First-principles data

At the HSE level, hole-type charge carriers in LiTbO2 (lithium terbium oxide) [Pnma, #62] shows a Seebeck coefficient (1e+18 cm⁻³ doping, 600 K) of 861 μV K⁻¹, a Seebeck coefficient (1e+19 cm⁻³ doping, 600 K) of 663 μV K⁻¹, a Seebeck coefficient (1e+20 cm⁻³ doping, 600 K) of 464 μV K⁻¹ and a Seebeck coefficient (1e+21 cm⁻³ doping, 600 K) of 266 μV K⁻¹.
According to r2SCAN+SOC, electrons as charge carriers in CuInSeS [I212121, #24] (remark: The undoped crystal's own electrons and holes change the coefficient by 10 μV/K or more up to 10¹⁸ per cm³ at 600 K and up to 10¹⁹ at 900 K, and the second set's often at heavier doping and lower temperature too. Those values hang on the gap, and on giving electrons and holes the same relaxation time. r2SCAN usually makes a gap too narrow. HSE06 gives these bands a gap of 0.97 eV) has a Seebeck coefficient (1e+18 cm⁻³ doping, 600 K) of -140 μV K⁻¹ and a Seebeck coefficient (1e+19 cm⁻³ doping, 600 K) of -105 μV K⁻¹.
At the r2SCAN+SOC level, electrons in Sr4BiNTe [I4mm] (remark: The undoped crystal's own electrons and holes change the coefficient by 10 μV/K or more up to 10¹⁸ per cm³ at 900 K, and the second set's often at heavier doping and lower temperature too. Those values hang on the gap, and on giving electrons and holes the same relaxation time. r2SCAN usually makes a gap too narrow. HSE06 gives these bands a gap of 0.94 eV) shows a Seebeck coefficient (1e+18 cm⁻³ doping, 600 K) of -460 μV K⁻¹, a Seebeck coefficient (1e+19 cm⁻³ doping, 600 K) of -267 μV K⁻¹ and a Seebeck coefficient (1e+20 cm⁻³ doping, 600 K) of -106 μV K⁻¹.
According to r2SCAN+SOC, electrons as charge carriers in CdZn4Te4S [Imm2, #44] has a Seebeck coefficient (1e+18 cm⁻³ doping, 600 K) of -322 μV K⁻¹, a Seebeck coefficient (1e+19 cm⁻³ doping, 600 K) of -146 μV K⁻¹ and a Seebeck coefficient (1e+20 cm⁻³ doping, 600 K) of -58 μV K⁻¹.
At the r2SCAN+SOC level, electrons in MgMoO4·H2O [P-1] (remark: The electrons are so heavy that they may hop rather than move in bands, which the calculation assumes) shows a Seebeck coefficient (1e+18 cm⁻³ doping, 600 K) of -788 μV K⁻¹, a Seebeck coefficient (1e+19 cm⁻³ doping, 600 K) of -589 μV K⁻¹, a Seebeck coefficient (1e+20 cm⁻³ doping, 600 K) of -391 μV K⁻¹ and a Seebeck coefficient (1e+21 cm⁻³ doping, 600 K) of -197 μV K⁻¹.
At the r2SCAN+SOC level, holes in Bi3O2S3 [I4/mmm] (remark: The undoped crystal's own electrons and holes change the coefficient by 10 μV/K or more up to 10¹⁹ per cm³ at 300 K, up to 10²⁰ at 600 K and up to 10²¹ at 900 K, and the second set's often at heavier doping and lower temperature too. Those values, of which some even have their sign reversed, hang on the gap, and on giving electrons and holes the same relaxation time. r2SCAN usually makes a gap too narrow. HSE06 gives these bands a gap of 0.36 eV) shows a Seebeck coefficient (1e+18 cm⁻³ doping, 600 K) of -102 μV K⁻¹, a Seebeck coefficient (1e+19 cm⁻³ doping, 600 K) of -88 μV K⁻¹, a Seebeck coefficient (1e+20 cm⁻³ doping, 600 K) of 97 μV K⁻¹ and a Seebeck coefficient (1e+21 cm⁻³ doping, 600 K) of 114 μV K⁻¹.
According to HSE06+SOC, electrons as charge carriers in AsS2 [P21, #4] has a Seebeck coefficient (1e+18 cm⁻³ doping, 600 K) of -597 μV K⁻¹, a Seebeck coefficient (1e+19 cm⁻³ doping, 600 K) of -400 μV K⁻¹, a Seebeck coefficient (1e+20 cm⁻³ doping, 600 K) of -216 μV K⁻¹ and a Seebeck coefficient (1e+21 cm⁻³ doping, 600 K) of -73 μV K⁻¹.
At the r2SCAN+SOC level, holes in MgZnSeS [P3m1] shows a Seebeck coefficient (1e+18 cm⁻³ doping, 600 K) of 596 μV K⁻¹, a Seebeck coefficient (1e+19 cm⁻³ doping, 600 K) of 400 μV K⁻¹, a Seebeck coefficient (1e+20 cm⁻³ doping, 600 K) of 217 μV K⁻¹ and a Seebeck coefficient (1e+21 cm⁻³ doping, 600 K) of 92 μV K⁻¹.
According to r2SCAN+SOC, electrons as charge carriers in NaBa4CuO4(CO3)2 [I-42m, #121] has a Seebeck coefficient (1e+18 cm⁻³ doping, 600 K) of -646 μV K⁻¹, a Seebeck coefficient (1e+19 cm⁻³ doping, 600 K) of -447 μV K⁻¹, a Seebeck coefficient (1e+20 cm⁻³ doping, 600 K) of -249 μV K⁻¹ and a Seebeck coefficient (1e+21 cm⁻³ doping, 600 K) of -64 μV K⁻¹.
According to r2SCAN+SOC, hole-type charge carriers in tetragonal silver indium disulfide (remark: The undoped crystal's own electrons and holes change the coefficient by 10 μV/K or more up to 10¹⁸ per cm³ at 900 K, and the second set's often at heavier doping and lower temperature too. Those values hang on the gap, and on giving electrons and holes the same relaxation time. r2SCAN usually makes a gap too narrow. HSE06 gives these bands a gap of 1.48 eV) has a Seebeck coefficient (1e+18 cm⁻³ doping, 600 K) of 652 μV K⁻¹, a Seebeck coefficient (1e+19 cm⁻³ doping, 600 K) of 456 μV K⁻¹, a Seebeck coefficient (1e+20 cm⁻³ doping, 600 K) of 272 μV K⁻¹ and a Seebeck coefficient (1e+21 cm⁻³ doping, 600 K) of 128 μV K⁻¹.
At the HSE06+SOC level, hole-type charge carriers in Ba2CuO2Cl [R-3m, #166] (remark: The holes are so heavy that they may hop rather than move in bands, which the calculation assumes) shows a Seebeck coefficient (1e+18 cm⁻³ doping, 600 K) of 865 μV K⁻¹, a Seebeck coefficient (1e+19 cm⁻³ doping, 600 K) of 667 μV K⁻¹, a Seebeck coefficient (1e+20 cm⁻³ doping, 600 K) of 468 μV K⁻¹ and a Seebeck coefficient (1e+21 cm⁻³ doping, 600 K) of 268 μV K⁻¹.
At the HSE06+SOC level, holes in KSbF6 [P42/mcm] (remark: The holes are so heavy that they may hop rather than move in bands, which the calculation assumes) shows a Seebeck coefficient (1e+18 cm⁻³ doping, 600 K) of 876 μV K⁻¹, a Seebeck coefficient (1e+19 cm⁻³ doping, 600 K) of 678 μV K⁻¹, a Seebeck coefficient (1e+20 cm⁻³ doping, 600 K) of 480 μV K⁻¹ and a Seebeck coefficient (1e+21 cm⁻³ doping, 600 K) of 282 μV K⁻¹.
At the r2SCAN+SOC level, electrons in LaCuMg2S4 [Cmcm] shows a Seebeck coefficient (1e+18 cm⁻³ doping, 600 K) of -503 μV K⁻¹, a Seebeck coefficient (1e+19 cm⁻³ doping, 600 K) of -308 μV K⁻¹, a Seebeck coefficient (1e+20 cm⁻³ doping, 600 K) of -132 μV K⁻¹ and a Seebeck coefficient (1e+21 cm⁻³ doping, 600 K) of -39 μV K⁻¹.
At the r2SCAN+SOC level, electrons as charge carriers in YNiBC [P4/nmm, #129] (remark: The undoped crystal's own electrons and holes change the coefficient by 10 μV/K or more up to 10²¹ per cm³ at 300 K, up to 10²¹ at 600 K and up to 10²¹ at 900 K, and the second set's often at heavier doping and lower temperature too. Those values hang on the overlap, and on giving electrons and holes the same relaxation time. r2SCAN can close a real gap. HSE06 gives these bands no gap) shows a Seebeck coefficient (1e+18 cm⁻³ doping, 600 K) of -9 μV K⁻¹, a Seebeck coefficient (1e+19 cm⁻³ doping, 600 K) of -9 μV K⁻¹, a Seebeck coefficient (1e+20 cm⁻³ doping, 600 K) of -8 μV K⁻¹ and a Seebeck coefficient (1e+21 cm⁻³ doping, 600 K) of -8 μV K⁻¹.
At the HSE06+SOC level, electrons as charge carriers in Li2PdO2 (lithium palladium oxide) [Immm, #71] shows a Seebeck coefficient (1e+18 cm⁻³ doping, 600 K) of -678 μV K⁻¹, a Seebeck coefficient (1e+19 cm⁻³ doping, 600 K) of -480 μV K⁻¹, a Seebeck coefficient (1e+20 cm⁻³ doping, 600 K) of -286 μV K⁻¹ and a Seebeck coefficient (1e+21 cm⁻³ doping, 600 K) of -119 μV K⁻¹.
According to HSE06+SOC, hole-type charge carriers in SrTe3O8 [P42/m, #84] has a Seebeck coefficient (1e+18 cm⁻³ doping, 600 K) of 700 μV K⁻¹, a Seebeck coefficient (1e+19 cm⁻³ doping, 600 K) of 502 μV K⁻¹, a Seebeck coefficient (1e+20 cm⁻³ doping, 600 K) of 304 μV K⁻¹ and a Seebeck coefficient (1e+21 cm⁻³ doping, 600 K) of 114 μV K⁻¹.
At the r2SCAN+SOC level, electrons as charge carriers in BaSrBiSbO6 [R3, #146] shows a Seebeck coefficient (1e+18 cm⁻³ doping, 600 K) of -598 μV K⁻¹, a Seebeck coefficient (1e+19 cm⁻³ doping, 600 K) of -401 μV K⁻¹, a Seebeck coefficient (1e+20 cm⁻³ doping, 600 K) of -216 μV K⁻¹ and a Seebeck coefficient (1e+21 cm⁻³ doping, 600 K) of -89 μV K⁻¹.
At the HSE06+SOC level, electrons in ZnGa2Te4 [P-42m] shows a Seebeck coefficient (1e+18 cm⁻³ doping, 600 K) of -496 μV K⁻¹, a Seebeck coefficient (1e+19 cm⁻³ doping, 600 K) of -305 μV K⁻¹ and a Seebeck coefficient (1e+20 cm⁻³ doping, 600 K) of -143 μV K⁻¹.
At the r2SCAN+SOC level, holes in CaAg2SnS4 [I-42m] shows a Seebeck coefficient (1e+18 cm⁻³ doping, 600 K) of 737 μV K⁻¹, a Seebeck coefficient (1e+19 cm⁻³ doping, 600 K) of 539 μV K⁻¹, a Seebeck coefficient (1e+20 cm⁻³ doping, 600 K) of 345 μV K⁻¹ and a Seebeck coefficient (1e+21 cm⁻³ doping, 600 K) of 175 μV K⁻¹.
According to r2SCAN+SOC, hole-type charge carriers in double perovskite Ba2CaTeO6 has a Seebeck coefficient (1e+18 cm⁻³ doping, 600 K) of 824 μV K⁻¹, a Seebeck coefficient (1e+19 cm⁻³ doping, 600 K) of 626 μV K⁻¹, a Seebeck coefficient (1e+20 cm⁻³ doping, 600 K) of 428 μV K⁻¹ and a Seebeck coefficient (1e+21 cm⁻³ doping, 600 K) of 230 μV K⁻¹.
According to r2SCAN+SOC, electrons as charge carriers in SrIn intermetallic [Fdd2, #43] (remark: The undoped crystal's own electrons and holes change the coefficient by 10 μV/K or more up to 10²⁰ per cm³ at 300 K, up to 10²⁰ at 600 K and up to 10²¹ at 900 K, and the second set's often at heavier doping and lower temperature too. Those values hang on the overlap, and on giving electrons and holes the same relaxation time. r2SCAN can close a real gap. HSE06 gives these bands no gap) has a Seebeck coefficient (1e+18 cm⁻³ doping, 600 K) of -65 μV K⁻¹, a Seebeck coefficient (1e+19 cm⁻³ doping, 600 K) of -66 μV K⁻¹, a Seebeck coefficient (1e+20 cm⁻³ doping, 600 K) of -76 μV K⁻¹ and a Seebeck coefficient (1e+21 cm⁻³ doping, 600 K) of -76 μV K⁻¹.
According to r2SCAN+SOC, holes in Zn4InGaO7 [P63/mmc] has a Seebeck coefficient (1e+18 cm⁻³ doping, 600 K) of 740 μV K⁻¹, a Seebeck coefficient (1e+19 cm⁻³ doping, 600 K) of 541 μV K⁻¹, a Seebeck coefficient (1e+20 cm⁻³ doping, 600 K) of 343 μV K⁻¹ and a Seebeck coefficient (1e+21 cm⁻³ doping, 600 K) of 148 μV K⁻¹.
According to r2SCAN+SOC, electrons as charge carriers in zinc oxysulphate [P21/m, #11] has a Seebeck coefficient (1e+18 cm⁻³ doping, 600 K) of -483 μV K⁻¹, a Seebeck coefficient (1e+19 cm⁻³ doping, 600 K) of -288 μV K⁻¹ and a Seebeck coefficient (1e+20 cm⁻³ doping, 600 K) of -116 μV K⁻¹.
According to r2SCAN+SOC, hole-type charge carriers in HfAuIn intermetallic [F-43m, #216] (remark: The undoped crystal's own electrons and holes change the coefficient by 10 μV/K or more up to 10¹⁹ per cm³ at 600 K and up to 10²⁰ at 900 K, and the second set's often at heavier doping and lower temperature too. Those values, of which some even have their sign reversed, hang on the gap, and on giving electrons and holes the same relaxation time. HSE06 gives these bands a gap of 0.51 eV) has a Seebeck coefficient (1e+18 cm⁻³ doping, 600 K) of -123 μV K⁻¹, a Seebeck coefficient (1e+19 cm⁻³ doping, 600 K) of 334 μV K⁻¹, a Seebeck coefficient (1e+20 cm⁻³ doping, 600 K) of 267 μV K⁻¹ and a Seebeck coefficient (1e+21 cm⁻³ doping, 600 K) of 99 μV K⁻¹.